## MgNd2Sb4 (P-4m2)
phonons alone in r2SCAN, at 300 K results
r2SCAN electron mean free path at 300 K: 9.4 nm

## Au2KNa2 (P42/mnm)
phonons alone in r2SCAN, at 300 K results
r2SCAN electron mean free path at 300 K: 13.8 nm

## Nb5S4 (I4/m)
phonons alone in r2SCAN, at 300 K results
r2SCAN electron mean free path at 300 K: 2.6 nm